## Tl2PbCeI8 (P2/m)
r2SCAN+rVV10 results
volume per atom: 45.2 Å3/atom

## CoCuZnAl (Cmm2)
DFT (PBEsol) results
remark: doubtful: it relaxed to a cell whose proportions differ from the given one's by over 8%
density of electronic states g(E) within roughly 0.4 eV on either side of the Fermi level: 0.454 states/eV per atom
spin polarisation of the electronic states near the Fermi level: 1.41 %
highest zone-center phonon frequency of the computed cell: 356.6 1/cm
highest spin moment of any atom: 0.097 μB

## Si(001) contacted by Nb5Si3, with interfacial Ge
r2SCAN with HSE06 band edges results
remark: this method failed its lab check
n-type Schottky barrier height: 0.40 eV
p-type Schottky barrier height: 0.72 eV

## LaScSn6 (P4/mmm)
DFT (r2SCAN) results
DOS(E_F) (with SOC): 0.59 per eV per atom

## AlSnP14 (Pnma)
DFT (r2SCAN) results
PDOS(E_F) of aluminum 3p orbitals per eV per atom of Al: 0.19
PDOS(E_F) of tin 5s orbitals per eV per atom of Sn: 0.009
PDOS(E_F) of tin 5p orbitals per eV per atom of Sn: 0.21
PDOS(E_F) of phosphorus 3p orbitals per eV per atom of P: 0.20

## P213 CoSi(110) on P3121 Te(10-10)
r2SCAN+rVV10 results
remark: this method failed a lab check: work of separation
work of separation (WoS): 1.19 J m-2

## TlFe2S3 (P21/m)
DFT (r2SCAN) results
F_vib(50 K): 34 meV per atom
F_vib(100 K): 27 meV per atom
F_vib(200 K): 4 meV per atom
F_vib(298 K): -29 meV per atom
F_vib(600 K): -174 meV per atom
F_vib(1000 K): -423 meV per atom

## HfZrTiPd4As4 (Pm)
DFT (r2SCAN) results
remark: metallic, and in good metals electrons carry most of the heat
ratio of bulk modulus to shear modulus: 2.53
speed of sound (longitudinal): 4.84 km/s
speed of sound (transverse waves): 2.46 km/s
Debye sound velocity v_D: 2.76 km/s
Debye temperature θ_D: 315 K
κ_ph,min: 0.80 W m⁻¹ K⁻¹

## Sr3Mg7Sn4 (C2/m)
DFT (r2SCAN) results
DOS(E_F) (with SOC): 0.30 per eV per atom

## CrTi2V2O8 (P1)
r2SCAN+U results
calculated energy band gap: 0.29 eV

## K3La2AcTe6 (C2/m)
r2SCAN+rVV10 results
E_above_hull: 2 meV per atom
cohesive energy E_c: 4.26 eV atom⁻¹
crystallographic density D_x: 4.90 g/cm³
E_form (SOC): -1.742 eV atom⁻¹

## Pd2IrTe6 (P-31m)
r2SCAN+rVV10 results
nearest-neighbour Ir–Te distance: 2.65 Å
nearest-neighbour Pd–Te distance: 2.71 Å

## GeSi6C7 (I-4m2)
DFT (r2SCAN) results
lowest zone-centre optic mode frequency (negative when imaginary): 154.3 1/cm
mean κ_lat (T = 300 K): 220.7 W m⁻¹ K⁻¹
lattice thermal conductivity κ_⊥ (normal to c) at 300 K: 274.1 W m⁻¹ K⁻¹
direction-averaged lattice contribution to the thermal conductivity at 300 K with every element isotopically pure: 272.3 W m⁻¹ K⁻¹

## La2GeSi3 (Imm2)
hybrid DFT (HSE06) results
crystallographic density D_x: 5.42 g/cm³
formation energy with respect to competing phases: 22 meV per atom

## TlTi2Br6 (C2/m)
r2SCAN+U+rVV10 results
average spin moment per Ti atom including induced moments: 1.5 μB

## AuCl (gold(I) chloride) (I41/amd)
r2SCAN with spin–orbit coupling results
thermopower of the undoped material at 900 K assuming DOS-proportional scattering: -786 μV K⁻¹